{"compound": "hexagonal Ta2N", "space_group": "#162", "method": "r2SCAN, quasi-harmonic to first order, at constant pressure, with the electrons' part, if any", "r2SCAN-calculated heat capacity Cp at 300 K [J/(mol K)]": 62.4, "experiment": "Ta2N (P63/mmc): heat capacity 67.8 J/(mol K) (300 K, bulk material)"}
{"compound": "Fe-Ni-Pd compound FeNiPd4", "space_group": "#12", "method": "r2SCAN", "energy above hull (E_hull) [meV atom⁻¹]": 60, "E_coh [eV/atom]": 4.36, "DOS(EF) [per eV per atom]": 0.77, "unrenormalised electronic heat capacity coefficient [mJ/(mol K²)]": 10.86, "crystallographic density Dx [g cm⁻³]": 10.71}
{"compound": "CaCo4Ge6", "space_group": "I-42m", "method": "r2SCAN", "energy above hull (E_hull) [meV atom⁻¹]": 4, "E_coh [eV/atom]": 4.25, "DOS(EF) [per eV per atom]": 0.33, "unrenormalised electronic heat capacity coefficient [mJ/(mol K²)]": 8.6, "crystallographic density Dx [g cm⁻³]": 7.15}
{"compound": "rubidium gadolinium sulfide RbGdS2", "space_group": "#166", "method": "r2SCAN+rVV10", "phonon entropy Sph(50 K) [J/(mol K)]": 18.4, "phonon entropy Sph(100 K) [J/(mol K)]": 53.2, "phonon entropy Sph(200 K) [J/(mol K)]": 107.6, "phonon entropy Sph(298 K) [J/(mol K)]": 144.4, "phonon entropy Sph(600 K) [J/(mol K)]": 212.0, "phonon entropy Sph(1000 K) [J/(mol K)]": 262.4}
{"compound": "Ta-Mo compound Ta3Mo", "space_group": "#129", "method": "PBEsol+DMFT", "Sommerfeld coefficient γ [mJ/(mol K²)]": 11.376}
{"compound": "K-Sr-Mg compound KSrMg4", "space_group": "#216", "method": "r2SCAN", "lowest Γ-point phonon frequency excluding acoustic modes (imaginary reported as negative) [cm^-1]": 106.6, "isotropically averaged linear thermal expansion coefficient (TEC) at 300 K [10⁻⁶/K]": 25.20, "average Grüneisen parameter at 300 K": 1.356, "heat capacity at 300 K under constant pressure [J/(mol K)]": 151.98, "S(298.15 K) [J/(mol K)]": 235.80}
{"compound": "Ba-Au-Zn compound Ba2AuZn5", "space_group": "#63", "method": "r2SCAN", "energy above hull (E_hull) [meV atom⁻¹]": 78, "E_coh [eV/atom]": 2.17, "DOS(EF) [per eV per atom]": 0.53, "unrenormalised electronic heat capacity coefficient [mJ/(mol K²)]": 10.00, "crystallographic density Dx [g cm⁻³]": 7.03, "formation enthalpy with spin-orbit coupling [eV/atom]": -0.314}
{"compound": "CoPd6Au", "space_group": "P4/mmm", "method": "r2SCAN", "energy above hull (E_hull) [meV atom⁻¹]": 15, "E_coh [eV/atom]": 4.12, "DOS(EF) [per eV per atom]": 0.99, "unrenormalised electronic heat capacity coefficient [mJ/(mol K²)]": 18.72, "crystallographic density Dx [g cm⁻³]": 12.44, "formation enthalpy with spin-orbit coupling [eV/atom]": -0.031}